high-temperature monoclinic BiO$_4$P by DFT-r2SCAN → volume of the conventional unit cell (Z = 2) 163.0 Å³
Ba$_2$InSe$_4$ (P2$_1$/m, No. 11) by DFT-r2SCAN → conventional cell volume 446.6 Å³, number of atoms in the cell 14
K2LiTe (R3m) by r²SCAN+rVV10 → unit cell volume (hexagonal axes) 516.0 Å³, number of formula units Z 3
BrNdO (P4/nmm, No. 129) by DFT-PBEsol (remark: not the ground state) → conventional cell volume 117.3 Å³, number of formula units Z 2, volume per atom 19.55 Å³